Calculated properties

According to r²SCAN, CaCd2Zn2Te5 (space group Imm2) has a lowest q = 0 optical phonon frequency ν_opt (minus sign if imaginary) of 18.29 cm⁻¹, an average electronic part of the relative permittivity of 6.770 and a static refractive index n(0) averaged over directions of 2.602.